First-principles data

According to r2SCAN+rVV10, CsNO3 [Pmmn] has a bulk modulus of 25 GPa. As measured, CsNO3 (P31) has a bulk modulus of 19.2 GPa.
According to r2SCAN, Sc6Ni2PdZn3 [Cmmm] has a bulk modulus of 97 GPa.
At the r2SCAN+U level, NiPdF6 [R-3] shows a magnetic moment of 0.25 μB/atom. When it is measured, the saturation moment per atom is 0.177 μB (LiSbF6 type, 4.2 K, magnetization vs 1/H).
According to r2SCAN, Sr2Rh3PdSb4 [P-4m2] has an ε_1 at 633 nm of -3.9 and an imaginary part of the dielectric function at 633 nm of 8.3.
According to r2SCAN with HSE06 band edges, a V_Ge center in Mg2SnGeP4 [I-4] has a zero-phonon line for hole capture in charge state -2 of 1.58 eV, a reorganisation energy λ for hole capture by a centre of charge -2 of 0.63 eV, a vertical emission energy for radiative hole capture by the -2 state of 0.95 eV and a PL FWHM (300 K, hole capture, initial charge -2) of 0.43 eV.
According to r2SCAN+DMFT at 600 K with a fixed double counting, paramagnetic, VCo [Pm-3m] has a theoretical paramagnetic-phase band gap from dynamical mean-field theory of 0.0 eV, a maximum root-mean-square z component of the instantaneous local moment in DMFT of 1.93 Bohr magnetons and a largest long-lived local moment along one axis in paramagnetic DMFT of 0.67 Bohr magnetons.
At the r2SCAN level, Y3PbC [Pm-3m] shows a shear modulus G of 63.9 GPa, an elastic modulus (E) of 153 GPa, a ν of 0.19, a density of 6.82 g/cc, a hydrostatic bulk modulus of 83.2 GPa and an elastic anisotropy (universal index) of 0.05.
According to HSE06 + spin-orbit coupling, conduction electrons in Cu2Al2TeS3 [C2] has a peak relaxation-time-normalized power factor at 300 K with S at least 100 μV K⁻¹ in absolute value of 2.1 ×10¹⁰ W/(m K² s), a peak relaxation-time-normalized power factor at 600 K with S at least 100 μV K⁻¹ in absolute value of 7.1 ×10¹⁰ W/(m K² s) and a peak relaxation-time-normalized power factor at 900 K with S at least 100 μV K⁻¹ in absolute value of 19 ×10¹⁰ W/(m K² s).